| compound | symmetry | theory | remark | result |
|---|---|---|---|---|
| Br12FeY7 | P-1 | r2SCAN+rVV10 | - | unit cell volume 1207 Å³; number of formula units Z 2 |
| NbCo4Mo5 | P4/mmm | PET-OMat-S (machine-learned potential) | doubtful: it relaxed to a cell whose proportions differ from the given one's by over 8% | unit cell volume (Z = 1) 139.6 Å³ |
| Gd2MoO6 | Ccce | r2SCAN | - | unit cell volume (36 atoms) 481.0 Å³ |
| fcc Ti | - | GFN1-xTB (tight binding) | - | unit cell volume 73.20 Å³; number of atoms in the cell 4 |
| Pb2SnNbO6 | P4/mmm | PBE | - | unit cell volume (Z = 1) 148.3 Å³ |
| CuNbTe6W2 | Cmc21 | r2SCAN | - | unit cell volume 998.4 Å³; number of atoms in the cell 40 |
| CdMgMn4Te6 | P3m1 | r2SCAN | not the ground state | unit cell volume (12 atoms) 396.3 Å³ |
| As2CuLa2O2Rh | P-4m2 | r2SCAN | - | unit cell volume (Z = 1) 145.8 Å³ |
| LiPtScSi | F-43m | r2SCAN | - | unit cell volume (16 atoms) 236.0 Å³; volume per atom 14.75 Å³ |
| Sb4Sn3 | P63/m | PBEsol | - | unit cell volume 392.5 Å³; number of formula units Z 2; volume per atom 28.04 Å³ |
| Ag7Al | Fm-3m | PET-OMAD-S (machine-learned potential) | - | unit cell volume (Z = 4) 526.1 Å³ |
| F4LiNi | P21/c | r2SCAN+U | - | unit cell volume 121.4 Å³; number of formula units Z 2; volume per atom 10.12 Å³ |
| Ba2In | P-62m | HSE12 | - | unit cell volume (9 atoms) 422.3 Å³ |
| zinc blende CdTe | - | PET-OMAD-S (machine-learned potential) | - | unit cell volume (8 atoms) 274.1 Å³; volume per atom 34.27 Å³ |
| Ge3SiTi4Y4 | I4mm | PBEsol | - | unit cell volume 485.9 Å³; number of formula units Z 2 |
| AuAg | P63/mmc | PBEsol | - | unit cell volume (4 atoms) 80.22 Å³ |
| AsIn4N3 | Pmm2 | PET-OMat-S (machine-learned potential) | - | unit cell volume 150.1 Å³; number of formula units Z 1 |
| Br3CF3Ge | C2/m | r2SCAN+D3(BJ)-ATM | - | unit cell volume (Z = 4) 790.6 Å³; volume per atom 24.71 Å³ |
| C2GeSi3 | P3m1 | LDA | - | unit cell volume 158.6 Å³; number of atoms in the cell 12 |
| Ag4Mg3Zn2 | C2/m | r2SCAN | - | unit cell volume (Z = 2) 305.6 Å³; volume per atom 16.98 Å³ |
| Bi2GeIn2Te7 | P-3m1 | LDA | - | unit cell volume (Z = 1) 364.5 Å³ |
| Al4Ni3Pd | P4/mmm | r2SCAN | - | unit cell volume 99.20 Å³; number of formula units Z 1 |
| Cd2S3TeZn2 | Cm | PBEsol | - | unit cell volume 381.8 Å³; number of formula units Z 2 |
| InO4Ta | I41md | r2SCAN | - | unit cell volume 295.4 Å³; number of atoms in the cell 24 |
| LiNi2Ga | Fm-3m | r2SCAN | - | unit cell volume 178.4 Å³; number of atoms in the cell 16 |
| Ba2InSbO6 | Fm-3m | PBEsol | - | unit cell volume (40 atoms) 566.3 Å³ |
| Fe3OsRu2Ta3Zn3 | Imm2 | PET-OMat-S (machine-learned potential) | - | unit cell volume (24 atoms) 338.5 Å³ |
| fcc Ca | - | r2SCAN, at 300 K with vibrations | - | unit cell volume (4 atoms) 175.7 Å³; volume per atom 43.93 Å³ |
| CaMn2Rb2Te4 | C2/m | PET-OMat-S (machine-learned potential) | - | unit cell volume (Z = 2) 648.6 Å³ |
| Nb2P4WZr | Pmm2 | OFR2 | - | unit cell volume 127.9 Å³; number of atoms in the cell 8; volume per atom 15.99 Å³ |
| WPd4 | R-3m | r2SCAN+rVV10 | - | unit cell volume (hexagonal axes) 222.9 Å³; number of formula units Z 3 |
| Ni7Si4 | P-6m2 | PBEsol | - | unit cell volume 122.6 Å³; number of formula units Z 1 |